Simulation summary

Compound & Symmetry & Theory & Result \\
\hline
ZnTcZrLu & P4mm & GGA-PBEsol & resistivity at 300 K 22.3 μΩ cm \\
CdK₄As₂ & R3̄m & r2SCAN+rVV10 & density 2.64 g/cm³; energy above competing phases -27 meV/atom; cohesive energy 2.12 eV/atom \\